Simulation summary

[vdW-DF3-opt1] Al6CoRu5 (space group Cmmm): conventional cell volume (Z = 2) = 311.4 Å³
[LDA] BiSCl (space group P3m1): unit cell volume = 78.90 Å³, number of atoms in the cell = 3, volume per atom = 26.30 Å³
[MACE-MPA-0 (machine-learned potential)] BiBaSbO6 (space group P312): unit cell volume = 157.2 Å³, number of atoms in the cell = 9, volume per atom = 17.47 Å³
[r2SCAN+SOC] VNb2Si2 (space group P4/mbm): cell volume V (Z = 2) = 149.8 Å³
[r²SCAN] BiAg3O4 (space group P6_3/mmc): cell volume V (16 atoms) = 256.2 Å³, volume per atom = 16.01 Å³
[MS-B86bl] CaZn2Ag2 (space group I4/mmm): conventional cell volume = 204.5 Å³, number of formula units Z = 2
[r²SCAN] SnPb4S4Se (space group Imm2): unit cell volume = 536.4 Å³, number of atoms in the cell = 20
[PBEsol] In3GaAs3Sb (space group Cm): volume of the conventional unit cell (16 atoms) = 451.8 Å³